DFT results

We ran Meep, on r2SCAN on Pt2Th (space group I4/mmm, #139) and found that its extinction ratio of the wire grid at 365 nm is 37.7 dB and its wire-grid transmittance T at λ = 365 nm is 66 %.